First-principles data

In2Sn [No. 12] by r²SCAN -> nearest neighbours (Sn–Sn) 2.97 Å, nearest neighbours (In–Sn) 3.08 Å
In9SnTe6 [No. 87] by r²SCAN+rVV10 -> nearest neighbours (Sn–Te) 3.09 Å, nearest neighbours (In–Te) 3.16 Å
CaZrFe2Si2C [No. 8] by r²SCAN -> nearest neighbours (Fe–C) 1.79 Å, nearest neighbours (Fe–Si) 2.26 Å, nearest neighbours (Zr–C) 2.40 Å, nearest neighbours (Ca–C) 2.62 Å
AcInPuO6 [No. 163] by r²SCAN -> nearest neighbours (Pu–O) 2.07 Å, nearest neighbours (In–O) 2.18 Å, nearest neighbours (Ac–O) 2.54 Å